DFT results

In(101) on a Mo₂N(001) (anti-anatase type) substrate / r2SCAN+rVV10 / work of separation 2.04 J/m² / work of adhesion (at most twice the metal's surface energy) 1.03 J/m² / contact angle 0 degrees / spacing 2.10 Å
Ti₅TaZn₄ (P4/mmm) / r2SCAN meta-GGA / electrons per atom (filled shells, Ti 3d) 3.1 / band centre from the Fermi level (filled shells, Ti 3d) -1.38 eV / electrons per atom (filled shells, Ta 5d) 4.2 / band centre from the Fermi level (filled shells, Ta 5d) -1.50 eV / electrons per atom (filled shells, Zn 3d) 9.9 / band centre from the Fermi level (filled shells, Zn 3d) -7.29 eV
RhTeCl (C2/m), electrons / HSE06 + SOC / highest power factor over relaxation time (300 K) 27 ×10¹⁰ W/(m K² s) / highest power factor over relaxation time (600 K) 67 ×10¹⁰ W/(m K² s) / highest power factor over relaxation time (900 K) 93 ×10¹⁰ W/(m K² s)
FeSnPb (Ima2), ferromagnetically ordered / rMS-RPBEl (remark: doubtful: it includes the strain energy of another functional's geometry) / formation energy 0.13 eV per atom
ZrO₂–HfO₂ glass (87 mol% ZrO₂, 13 mol% HfO₂) / r2SCAN with HSE06's shift (remark: a learned potential made the glass) / calculated Tauc gap 5.002 eV / refractive index at 633 nm 2.214
SrCaSn2O6 (Pmc21) / r2SCAN meta-GGA / electron effective mass 0.40 electron masses
PbHgTc₂O₈ (R-3m) / r2SCAN shifted to the HSE06 gap / refractive index at 589 nm (across c) 2.23 / refractive index at 589 nm (along c) 2.82
V₅RhPt₄ (P4/mmm) / r2SCAN meta-GGA / nearest neighbours (V–Rh) 2.64 Å / nearest neighbours (Pt–Pt) 2.71 Å / nearest neighbours (V–V) 2.71 Å
BaSr₂Pt₉ (R-3m) / r2SCAN meta-GGA / electrons per atom (filled shells, Ba 5p) 6.0 / band centre from the Fermi level (filled shells, Ba 5p) -12.84 eV / electrons per atom (filled shells, Pt 5d) 9.1 / band centre from the Fermi level (filled shells, Pt 5d) -3.05 eV
Ni₂PtGeO₆ (R3) / r2SCAN+U / calculated band gap 1.76 eV
LiTmSiO₄ (Pnma) / r2SCAN meta-GGA / rms displacement along one axis at 0 K (Li) 0.101 Å / rms displacement along one axis at 0 K (Tm) 0.030 Å / rms displacement along one axis at 0 K (Si) 0.041 Å / rms displacement along one axis at 0 K (O) 0.057 Å
Ag₂BiF₆ (C2/m) / r2SCAN meta-GGA / electrons per atom (filled shells, Ag 4d) 9.6 / band centre from the valence band top (filled shells, Ag 4d) -1.60 eV / electrons per atom (filled shells, Bi 6s) 1.9 / band centre from the valence band top (filled shells, Bi 6s) -8.10 eV / electrons per atom (filled shells, Bi 6p) 0.9 / band centre from the valence band top (filled shells, Bi 6p) -4.77 eV
Ba₃PtIn₃ (C2/m) / r2SCAN meta-GGA / states at the Fermi level per eV per atom of its element (Ba 5d) 0.64 / states at the Fermi level per eV per atom of its element (Pt 5d) 0.28 / states at the Fermi level per eV per atom of its element (In 5s) 0.043 / states at the Fermi level per eV per atom of its element (In 5p) 0.83
HfZrPtSe₆ (P3m1), neutral Pt-on-Hf antisite, 36-atom supercell, elemental reference states / rVV10 / formation energy 3.53 eV
Mg(BF₄)₃ (P6₃/m) / r2SCAN+rVV10 / mean Bader basin volume (Mg) 4.8 Å³ / mean Bader basin volume (B) 1.0 Å³ / mean Bader basin volume (F) 13.3 Å³
K3Hg2IrO6 (C2/m) / r2SCAN meta-GGA / nearest neighbours (Ir–O) 1.96 Å / nearest neighbours (Hg–O) 2.37 Å / nearest neighbours (K–O) 2.62 Å
calcite-type MgCO₃ / r2SCAN meta-GGA / electron mass (in the ab plane) 1.3 m_e / electron mass (along c) 1.4 m_e
Ti₄VCo₅ (P4/mmm) / r2SCAN meta-GGA / elastic constant (C11) 286 GPa / elastic constant (C12) 110 GPa / elastic constant (C13) 112 GPa / elastic constant (C33) 281 GPa / elastic constant (C44) 94.0 GPa / elastic constant (C66) 96.1 GPa
La₆CoRhIn₂ (P-1) / r2SCAN meta-GGA / electrons per atom (filled shells, Rh 4d) 8.2 / band centre from the Fermi level (filled shells, Rh 4d) -3.39 eV / electrons per atom (filled shells, In 5s) 1.3 / band centre from the Fermi level (filled shells, In 5s) -4.93 eV / electrons per atom (filled shells, In 5p) 2.4 / band centre from the Fermi level (filled shells, In 5p) -0.88 eV
CuGaOTe (P4/nmm) / DFT (PBEsol) / lowest optical phonon at the zone centre (negative if imaginary) -26.43 cm⁻¹
ScIr₅Ga₄ (P4/mmm) / r2SCAN meta-GGA / unscreened plasma energy of free electrons 5.16 eV / least unscreened plasma energy over polarisations 4.49 eV / lowest plasmon 21.44 eV / sunlight absorbed by an opaque piece 45 % / daylight through a 10 nm film 32 % / width of hyperbolic range 0.00 eV
YTi₂Co₃ (P4/mmm) / r2SCAN meta-GGA / plasma frequency 3.49 eV / rms Fermi velocity 4.49 ×10⁵ m/s / resistivity times mean free path 19.0 ×10⁻¹⁶ Ω m² / lowest plasma frequency 2.28 eV / highest plasma frequency 3.97 eV / resistivity times mean free path along best axis 15.0 ×10⁻¹⁶ Ω m²
BaCu₂Au₃ (P6/mmm) / r2SCAN meta-GGA / resistivity times mean free path along worst axis 21.1 ×10⁻¹⁶ Ω m²
Li3PuCl7 (Cm) / r2SCAN+U / volume 25.7 Å³ per atom
Y2Ru (P-62m) / r2SCAN meta-GGA / states at the Fermi level 0.25 per eV per atom
antifluorite K₂O / r2SCAN meta-GGA / bulk modulus 33 GPa
Mg₃Ga (Pm-3m) / r2SCAN meta-GGA / shear modulus 26 GPa / Young's modulus 66 GPa
PbGe(BO₃)₂ (R-3) / r2SCAN meta-GGA / electrons per atom (filled shells, Pb 6s) 1.9 / band centre from the valence band top (filled shells, Pb 6s) -4.96 eV / electrons per atom (filled shells, Pb 6p) 0.8 / band centre from the valence band top (filled shells, Pb 6p) -3.27 eV / electrons per atom (filled shells, Ge 4s) 0.6 / band centre from the valence band top (filled shells, Ge 4s) -9.05 eV
AgScMoO₅ (P2₁/c) / r2SCAN meta-GGA / calculated least direct gap 3.12 eV
τ-MnAl (P4/mmm), -1% uniaxial strain along [100] / r2SCAN+rVV10 / magnetic moment 1.35 μB per atom
Y₃AgAl₃Ge₂ (P-62m) / r2SCAN meta-GGA / lattice constant a 7.033 Å / lattice constant c 4.278 Å / density 5.444 g/cm³ / mean distance to the nearest neighbour 2.788 Å / shortest distance between two atoms 2.715 Å
Ag₆PtF₁₂ (R-3) / r2SCAN meta-GGA / rms displacement along one axis at 298 K (Ag) 0.140 Å / rms displacement along one axis at 298 K (Pt) 0.112 Å / rms displacement along one axis at 298 K (F) 0.171 Å